| formula | space group | functional | bare Drude plasma energy [eV] | lowest volume plasmon energy Ep [eV] | −ε1/ε2 at 633 nm | absorptance averaged over the solar spectrum in the opaque limit [%] | visible transmittance T_vis at a film thickness of 10 nm [%] | bandwidth of hyperbolic dispersion [eV] |
|---|---|---|---|---|---|---|---|---|
| Pd3ZnIn3 | R-3m | r²SCAN | 7.24 | 11.62 | 1.6 | 26 | 51 | 0.00 |